{"compound": "Al2Se3", "space_group": "Imm2", "method": "r²SCAN+rVV10 shifted to the HSE06 gap", "calculated optical absorption onset relative to Eg [eV]": 0.85, "direct absorption edge (α = 10 μm⁻¹) [eV]": 4.47, "α_direct at λ = 589 nm [per μm]": 0.00, "photovoltaic efficiency limit of a 0.5 μm film from direct optical transitions [%]": 3.7}
{"compound": "Ba₂CeFe₂O₆", "space_group": "R3̄m", "method": "r²SCAN+U shifted to the HSE06 gap", "calculated optical absorption onset relative to Eg [eV]": 0.41, "direct absorption edge (α = 10 μm⁻¹) [eV]": 3.02, "α_direct at λ = 589 nm [per μm]": 0.00, "photovoltaic efficiency limit of a 0.5 μm film from direct optical transitions [%]": 6.6}
{"compound": "Bi₂AlSe₂BrCl₄", "space_group": "P1̄", "method": "r²SCAN shifted to the HSE06 gap + spin-orbit coupling", "calculated optical absorption onset relative to Eg [eV]": 0.51, "direct absorption edge (α = 10 μm⁻¹) [eV]": 2.25, "α_direct at λ = 589 nm [per μm]": 3.8, "photovoltaic efficiency limit of a 0.5 μm film from direct optical transitions [%]": 17.2}
{"compound": "K3Ce2TiSe6", "space_group": "C2/m", "method": "r²SCAN+rVV10 shifted to the HSE06 gap", "calculated optical absorption onset relative to Eg [eV]": 0.11, "direct absorption edge (α = 10 μm⁻¹) [eV]": 4.12, "α_direct at λ = 589 nm [per μm]": 0.00, "photovoltaic efficiency limit of a 0.5 μm film from direct optical transitions [%]": 12.2}
{"compound": "KTlFeBr₅", "space_group": "C2/c", "method": "r²SCAN+U+rVV10 shifted to the HSE06 gap", "calculated optical absorption onset relative to Eg [eV]": 0.02, "direct absorption edge (α = 10 μm⁻¹) [eV]": 2.64, "α_direct at λ = 589 nm [per μm]": 0.00, "photovoltaic efficiency limit of a 0.5 μm film from direct optical transitions [%]": 11.5}
{"compound": "RbMnSb", "space_group": "P4/nmm", "method": "r²SCAN+rVV10 shifted to the HSE06 gap", "calculated optical absorption onset relative to Eg [eV]": 0.04, "direct absorption edge (α = 10 μm⁻¹) [eV]": 2.26, "α_direct at λ = 589 nm [per μm]": 4.9, "photovoltaic efficiency limit of a 0.5 μm film from direct optical transitions [%]": 26.2}
{"compound": "Ca₂AlVO₅", "space_group": "Cm", "method": "r²SCAN+U shifted to the HSE06 gap", "calculated optical absorption onset relative to Eg [eV]": 0.14, "direct absorption edge (α = 10 μm⁻¹) [eV]": 2.78, "α_direct at λ = 589 nm [per μm]": 0.00, "photovoltaic efficiency limit of a 0.5 μm film from direct optical transitions [%]": 6.9}
{"compound": "Ag2CdO4", "space_group": "I41/amd", "method": "r²SCAN shifted to the HSE06 gap", "calculated optical absorption onset relative to Eg [eV]": 0.38, "direct absorption edge (α = 10 μm⁻¹) [eV]": 2.70, "α_direct at λ = 589 nm [per μm]": 0.00, "photovoltaic efficiency limit of a 0.5 μm film from direct optical transitions [%]": 12.9}